Calculated properties

DFT (r2SCAN) predicts that GaNiNb (space group F-43m) has a F_vib(50 K) of 38 meV per atom, a F_vib(100 K) of 36 meV per atom, a F_vib(200 K) of 23 meV per atom, a F_vib(298 K) of -1 meV per atom, a F_vib(600 K) of -116 meV per atom and a F_vib(1000 K) of -326 meV per atom.

hybrid DFT (HSE06) predicts that V2Cd2CuO8 (space group P-1) has a computed E_gap of 3.59 eV.

DFT (r2SCAN) predicts that RhRuTaGe (space group I-4m2) has a Drude plasma frequency of 2.66 eV, an RMS Fermi velocity of 4.35 ×10⁵ m/s, an electrical resistivity times electron MFP of 35.4 ×10⁻¹⁶ Ω m², a lowest free-carrier plasma energy of 1.94 eV, a maximum Drude plasma frequency of 3.69 eV and a resistivity–mean free path product along the best axis of 19.5 ×10⁻¹⁶ Ω m².

r²SCAN with HSE06 band edges predicts that InAlAs2(001) with a NiGe overlayer (remark: this method failed a lab check: a barrier's change between two contacts on one III–V crystal; this method failed a lab check: a barrier's change between two nitrides or other such compounds on Si or Ge) has a ΦBn of 0.60 eV and a ΦBp of 0.76 eV.